First-principles data

| compound | space group | measured | theory | remark | result |
|---|---|---|---|---|---|
| C | Fd-3m | C11 1076 GPa (diamond, single crystal, 298 K, adiabatic), C12 125 GPa (cubic, single crystal), C44 576 GPa (diamond, 300 K) | r²SCAN | - | elastic stiffness constant C11 1112 GPa; elastic stiffness constant C12 120 GPa; elastic stiffness constant C44 587 GPa |
| C14H9ClN2O2S | P-1 | - | r2SCAN+rVV10 | - | elastic stiffness constant C45 2.5 GPa; elastic stiffness constant C46 -1.2 GPa; elastic stiffness constant C56 -2.0 GPa |
| SrRuO3 | R-3c | - | r²SCAN | - | elastic stiffness constant C11 284 GPa; elastic stiffness constant C12 171 GPa; elastic stiffness constant C13 137 GPa; elastic stiffness constant C33 260 GPa; elastic stiffness constant C44 85.1 GPa; elastic stiffness constant C14 8.2 GPa |
| InMgSc2 | Cmcm | - | r²SCAN | - | elastic stiffness constant C11 87.7 GPa; elastic stiffness constant C12 59.2 GPa; elastic stiffness constant C13 43.0 GPa; elastic stiffness constant C22 116 GPa; elastic stiffness constant C23 18.9 GPa; elastic stiffness constant C33 125 GPa |
| Ba4InRh | C2/c | - | r²SCAN | elastically unstable | elastic stiffness constant C46 2.5 GPa |
| Bi2F12Mg | P-1 | - | r2SCAN+rVV10 | - | elastic stiffness constant C45 -3.4 GPa; elastic stiffness constant C46 -2.1 GPa; elastic stiffness constant C56 -5.4 GPa |
| ScSe4Sr2Y | P2/m | - | r2SCAN+rVV10 | - | elastic stiffness constant C44 57.9 GPa; elastic stiffness constant C55 57.2 GPa; elastic stiffness constant C66 41.8 GPa; elastic stiffness constant C15 -20.7 GPa; elastic stiffness constant C25 21.2 GPa; elastic stiffness constant C35 0.4 GPa |
| BiSrY | I4/mmm | - | r2SCAN+rVV10 | - | elastic stiffness constant C11 63.0 GPa; elastic stiffness constant C12 23.6 GPa; elastic stiffness constant C13 25.8 GPa; elastic stiffness constant C33 76.4 GPa; elastic stiffness constant C44 22.1 GPa; elastic stiffness constant C66 35.8 GPa |